Simulation summary

Crystal & Space group & System & Method & Remark & Result \\
\hline
RhNa$_2$K$_3$F$_9$ & #12 & - & r²SCAN & - & V$_{zz}$(Na) -0.181 ×10²¹ V/m²; electric field gradient asymmetry η at the sodium nucleus 0.77; magnitude of the Na quadrupole coupling constant 0.454 MHz; position of the highest-frequency peak in the sodium NQR spectrum 0.248 MHz; V$_{zz}$(Rh) -25.8 ×10²¹ V/m²; electric field gradient asymmetry η at the rhodium nucleus 0.01 \\
Y2GaSi3 & Imm2 & - & r²SCAN & metallic, and in good metals electrons carry most of the heat & B/G 2.28; longitudinal wave velocity 5.52 km/s; shear sound velocity 2.91 km/s; mean acoustic wave velocity 3.25 km/s; Debye characteristic temperature 359 K; theoretical minimum κ$_L$ 0.87 W m-1 K-1 \\
C14H13N3O4S2 & P-1 & - & r2SCAN+rVV10 & - & formation enthalpy -0.21 eV/atom \\
Pb$_3$Pd$_2$RhCe$_2$La & #38 & - & r²SCAN & - & computed band gap E$_g$ 0.00 eV \\
zirconium tungstate & #164 & nanosheet, thickness of 2 layers & SevenNet-l3i5+D3(BJ) (machine-learned potential) & - & cleavage energy E$_{cl}$ 0.51 J/m2 \\
RhBa$_2$P & #160 & - & r2SCAN+rVV10 & - & average Bader volume per Ba atom 45.5 Å³; average Bader volume per Rh atom 23.2 Å³; average Bader volume per P atom 23.2 Å³ \\
CuPdMgSc & #216 & - & r²SCAN & - & unscreened Drude plasma frequency ħω_p 6.34 eV; lowest bulk plasmon energy 12.22 eV; LSPR quality factor −ε′/ε″ (λ = 633 nm) 1.4; total solar absorptance of an opaque surface 30 %; luminous transmittance of a 10 nm thick film 54 %; average interband dielectric loss factor ε″ over the 800–2500 nm band 22 \\
K4NaCuO2Se & P4/mmm & - & r2SCAN+rVV10 shifted to the HSE06 gap & - & computed absorption onset energy minus bandgap 0.60 eV; direct absorption edge (α = 10 μm⁻¹) 4.02 eV; direct optical absorption coefficient α at λ = 589 nm 0.00 per μm; ideal solar cell efficiency for a 0.5 μm thick absorber with direct absorption only 3.1 % \\
Sr3In2Sn & Cmmm & - & r²SCAN & - & plasma frequency 3.72 eV; √⟨v_F²⟩ 7.81 ×10⁵ m/s; ρ·λ 29.1 ×10⁻¹⁶ Ω m²; smallest principal plasma frequency 2.44 eV; highest plasma frequency ω$_p$ in any direction 5.07 eV; resistivity–mean free path product along the best axis 17.0 ×10⁻¹⁶ Ω m² \\
NiCa$_2$TeO$_6$(010) & #14 & - & r2SCAN+U & - & specific surface energy 1.37 J/m2 \\
BeHg2Zn2Se5 & I-4m2 & +2.4% uniaxial strain along [100] & HSE & - & unit-cell edge length c 29.12 Å; volumetric mass density 6.386 g/cm³; average nearest-neighbor distance 2.462 Å; minimum first-shell coordination distance d$_{min}$ of Zn 2.464 Å; maximum first-shell Zn–neighbour separation r$_{max}$ 2.487 Å; strain averaged over the two transverse directions -0.708 % \\
Co$_4$ThLaB$_4$ & #123 & double counting: fixed, bands: pbesol, kelvin: 600 & PBEsol+DMFT at 600 K with a fixed double counting & - & relative DMFT spectral weight of the magnetic ions at the poorer gap edge (taken as 0 for no gap or a gap set by a wide band) 0.00 % \\
YMgIn & P63/mmc & - & r²SCAN & - & absorption cross section per unit volume of a small sphere in water from 400 to 700 nm 12 μm²/μm³; absorption cross section per unit volume of a small sphere in water from 700 to 1350 nm 3.6 μm²/μm³ \\
orthorhombic triiron boride & #62 & - & r²SCAN & - & slope of ln(magnetic moment) vs. ln(volume) 0.77; incompressibility K 207 GPa \\
Ag$_2$PdS$_2$O$_8$ & #2 & - & r²SCAN & - & highest longitudinal-optic (LO) polar mode frequency 1237 cm⁻¹ \\
UPt$_3$Cs$_2$Se$_6$ & #69 & - & r2SCAN+rVV10 & - & bulk modulus 28 GPa \\